Computed values

Calculations on $\mathrm{Al_{Si}}$ in Ca$_2$O$_{10}$Si$_2$SnTi [#2] with r2SCAN with HSE06 band edges yield a PL FWHM (300 K, electron capture, initial charge 0) of 0.75 eV.
With r2SCAN, we obtain for AgO$_3$Sr$_2$ [#71] a R(450 nm) of 14 %, a R(550 nm) of 15 %, a R(633 nm) of 38 % and a R(650 nm) of 39 %.